Compound & Space group & Theory & Result \\
\hline
monoclinic La₆BiSb₅ & No. 12 & r2SCAN+rVV10 & elastic constant (C11) 98.0 GPa; elastic constant (C12) 29.1 GPa; elastic constant (C13) 42.3 GPa; elastic constant (C22) 98.1 GPa; elastic constant (C23) 42.4 GPa; elastic constant (C33) 84.6 GPa \\
monoclinic TiPd₈Zn₂ & No. 12 & r²SCAN & absorption of a small sphere in water (400 to 700 nm) 12 μm²/μm³; absorption of a small sphere in water (700 to 1350 nm) 3.3 μm²/μm³ \\
hexagonal Ag₂Ga₆Al & No. 187 & r²SCAN & electrons per atom (filled shells, Ag 4d) 9.8; band centre from the Fermi level (filled shells, Ag 4d) -5.27 eV; electrons per atom (filled shells, Ga 4s) 1.2; band centre from the Fermi level (filled shells, Ga 4s) -5.47 eV; electrons per atom (filled shells, Ga 4p) 1.9; band centre from the Fermi level (filled shells, Ga 4p) -4.32 eV \\
tetragonal ordered Si₀.₂₅Ge₀.₇₅S₂ & No. 121 & rVV10 & mean electron effective mass 0.25 m_e \\